Calculated properties

| crystal | space group | case | method | result |
|---|---|---|---|---|
| Ta2Pd3S8 | Pbam | at 300 K | DFT-r2SCAN | κ-weighted median phonon group velocity for transport along the least conductive direction 1.3 km s⁻¹; median phonon lifetime (heat-carrying modes, minimum-κ direction) 83 ps |
| EuBi₂O₄Cl | P4/mmm, no. 123 | at a temperature of 600 K | DFT-r2SCAN | median v_g (heat carriers, highest-κ direction) 2.0 km s⁻¹; τ_median of heat carriers along the axis of largest κ 5.3 ps |
| VMoO₅ | Cm, no. 8 | at a temperature of 300 K | r2SCAN+U | median v_g (heat carriers, highest-κ direction) 3.5 km s⁻¹; τ_median of heat carriers along the axis of largest κ 6.3 ps |
| ScGe₂ | Cmcm, no. 63 | at a temperature of 300 K | DFT-r2SCAN | median v_g (heat carriers, highest-κ direction) 2.2 km s⁻¹; τ_median of heat carriers along the axis of largest κ 8.7 ps |
| Cs₂SnSe₃ | C2/m, no. 12 | at a temperature of 300 K | r2SCAN+rVV10 | median v_g (heat carriers, highest-κ direction) 1.2 km s⁻¹; τ_median of heat carriers along the axis of largest κ 2.3 ps |
| FeOF | Pnma, no. 62 | at a temperature of 300 K | r2SCAN+U | κ-weighted median phonon group velocity for transport along the least conductive direction 2.3 km s⁻¹; median phonon lifetime (heat-carrying modes, minimum-κ direction) 5.8 ps |
| VO(SeO₃) | P2₁/c, no. 14 | at a temperature of 600 K | r2SCAN+U | median v_g (heat carriers, highest-κ direction) 3.0 km s⁻¹; τ_median of heat carriers along the axis of largest κ 3.1 ps |
| AgCuPtO4 | C2/m | at 300 K | DFT-r2SCAN | κ-weighted median phonon group velocity for transport along the least conductive direction 1.4 km s⁻¹; median phonon lifetime (heat-carrying modes, minimum-κ direction) 10 ps |
| MgNiCo3O8 | R-3m | at 600 K | r2SCAN+U | κ-weighted median phonon group velocity for transport along the least conductive direction 2.5 km s⁻¹; median phonon lifetime (heat-carrying modes, minimum-κ direction) 8.2 ps |
| Nb₂PtSe₂S₄ | C2/m, no. 12 | at a temperature of 300 K | r2SCAN+rVV10 | κ-weighted median phonon group velocity for transport along the least conductive direction 1.1 km s⁻¹; median phonon lifetime (heat-carrying modes, minimum-κ direction) 76 ps |